Computed values

[r²SCAN] La3Ag2Zn (P4/mmm): unit cell volume (6 atoms) = 163.7 Å³
[GGA-PBE] O3-potassium chromite: cell volume V (hexagonal axes, 12 atoms) = 146.9 Å³, volume per atom = 12.24 Å³
[HSE] monoclinic Cd3SSe2 (Cc, No. 9): cell volume (Z = 4) = 666.4 Å³
[optPBE-vdW] Na4OBr2 (I4/mmm): unit cell volume (14 atoms) = 308.4 Å³, volume per atom = 22.03 Å³
[r²SCAN] Zn3Se2S (Cc): conventional cell volume = 519.1 Å³, number of atoms in the cell = 24
[r²SCAN] cubic ZrMn2 (Fd-3m, No. 227) (remark: doubtful): unit cell volume = 360.4 Å³, number of formula units Z = 8
[HSE] L12 LaPd3 (Pm-3m): unit cell volume (4 atoms) = 74.16 Å³, volume per atom = 18.54 Å³
[r²SCAN] tetragonal Y2AgZn4Ga3 (P-4m2, No. 115): unit cell volume = 182.6 Å³, number of formula units Z = 1
[GGA-PBEsol] monoclinic GaPO4 (gallium orthophosphate) (C2/m, No. 12): cell volume (Z = 4) = 275.0 Å³
[GGA-PBE] trigonal TaMo3CN3 (P3m1, No. 156): unit-cell volume = 83.30 Å³, number of atoms in the cell = 8, volume per atom = 10.41 Å³
[PET-MAD-S 1.6 (machine-learned potential)] monoclinic InGa2Al3P2N4 (Cm, No. 8): cell volume V = 344.7 Å³, number of formula units Z = 2
[MACE-MPA-0 (machine-learned potential)] rhombohedral LuY (R-3m, No. 166): volume of the conventional unit cell (hexagonal axes) = 184.8 Å³, number of formula units Z = 3, volume per atom = 30.79 Å³
[r²SCAN] rhombohedral Cr4Co8Sn3Si (R-3m, No. 166): cell volume V (hexagonal axes) = 603.6 Å³, number of atoms in the cell = 48
[r2SCAN+rVV10] B2 rubidium iodide: cell volume = 83.34 Å³, number of formula units Z = 1, volume per atom = 41.67 Å³
[GGA-PBEsol] cubic Fr2NiF6 (Fm-3m, No. 225): unit cell volume = 730.2 Å³, number of formula units Z = 4
[PET-OMat-S (machine-learned potential)] monoclinic Ag5Se2Cl (C2/m, No. 12): unit cell volume (Z = 2) = 353.3 Å³, volume per atom = 22.08 Å³
[r2SCAN+rVV10] orthorhombic Li2Pd3O4 (Immm, No. 71): cell volume V = 196.0 Å³, number of formula units Z = 2
[r2SCAN+rVV10] tetragonal Ba2Ca2As2O (I4/mmm, No. 139): unit cell volume = 372.1 Å³, number of formula units Z = 2
[PET-OMat-S (machine-learned potential)] Zr2MoRu3Si3 (Amm2): volume of the conventional unit cell = 276.8 Å³, number of atoms in the cell = 18, volume per atom = 15.38 Å³
[EAM (force field)] rhombohedral CoCu6 (R-3, No. 148): unit cell volume (hexagonal axes, 21 atoms) = 246.3 Å³
[r²SCAN] orthorhombic MgAlCrS4 (Pnma, No. 62): cell volume V (28 atoms) = 536.8 Å³, volume per atom = 19.17 Å³
[GGA-PBEsol] cubic RuIrGa2 (Fm-3m, No. 225): unit cell volume (16 atoms) = 216.2 Å³
[GAM] tetragonal TiMnSb (P4/nmm, No. 129): volume of the conventional unit cell (6 atoms) = 101.9 Å³
[r2SCAN+rVV10] monoclinic PtSnO4(CO2) (P2/m, No. 10): cell volume V (72 atoms) = 845.3 Å³
[r2SCAN+rVV10] cubic CoPd (Pm-3m, No. 221): unit-cell volume (Z = 1) = 27.17 Å³, volume per atom = 13.59 Å³
[r²SCAN] SmFeAl4 (Pmma): unit cell volume (12 atoms) = 210.7 Å³, volume per atom = 17.56 Å³
[r2SCAN-L] InNbCu4 (F-43m) (remark: doubtful): unit cell volume (Z = 4) = 340.8 Å³, volume per atom = 14.20 Å³
[r²SCAN] Sc6As2P3Se (C2/m): unit cell volume (Z = 2) = 470.4 Å³
[r²SCAN] tetragonal SrPd2Al2 (I4/mmm, No. 139): volume of the conventional unit cell = 201.9 Å³, number of atoms in the cell = 10
[optB86b-vdW] Mo (molybdenum): volume of the conventional unit cell (2 atoms) = 31.07 Å³
[BEEF-vdW] tetragonal TaFeNi2 (I4/mmm, No. 139): unit-cell volume (8 atoms) = 101.2 Å³
[RPBE] altaite (lead(II) telluride): volume of the conventional unit cell (8 atoms) = 294.4 Å³, volume per atom = 36.80 Å³